Ag3HfF7 (Cm) was studied in r2SCAN meta-GGA, where its electron DOS effective mass equals 0.66 m_0, its conduction-band effective DOS at 300 K equals 1.4e+19 per cm³, its energy distance from the lowest conduction band to the next equals 3.52 eV, its effective mass of holes equals 12 m_0, its density-of-states mass md* for holes equals 22 m_0 and its hole effective density of states (Nv) at 300 K equals 2.6e+21 per cm³.
Within r2SCAN+rVV10 and r2SCAN, molybdenum dioxydibromide (Cc) is found to have a C46 of -3.1 GPa.
Substitutional Zr on the Sm site in NaSmSe₂ (R3̄m) was studied in r2SCAN+rVV10 with HSE06 band edges (remark: further charges may be stable), where its zero-phonon line for hole capture in charge state 0 equals 2.04 eV, its relaxation energy for hole capture in charge state 0 equals 0.30 eV, its ⟨ħω⟩ (h⁺ capture, initial q = 0) equals 22 meV, its lower limit of the Huang-Rhys parameter for hole capture at q = 0 equals 13.6, its ΔEb (classical, nonradiative hole capture, q = 0) equals 2.56 eV and its Eem (radiative h⁺ capture, initial charge 0) equals 1.75 eV.
Within HSE06+D3, SbSi3Te6 (P-31m) is found to have an average volume per atom of 30.0 Å3/atom.
Within r2SCAN+SOC, Ti₄Co₃Rh (R3̄m) is found to have a magnetic anisotropy constant K of 0.0078 MJ/m³, a magnetic anisotropy ΔE of 0.0018 meV per magnetic atom and a spin-only magnetisation of 0.36 T.
SrCaCoMoO₆ (I4̄) was studied in MS-PBEl, where its magnetic moment per atom equals 0.10 μB/atom.
BaCuSb₂ (P4/nmm) was studied in r2SCAN+rVV10, where its wavelength of the reflectance dip equals 520 nm and its dip reflectivity R_dip equals 24 %.
Within r2SCAN meta-GGA, a neutral vacant Nb site in sigma-phase Nb₂Al (site 8j at 0.18 0.18 0.25, Nb-rich) is found to have an unrelaxed defect formation energy of 3.08 eV and a total magnetic moment change ΔM of 0.0 μ_B.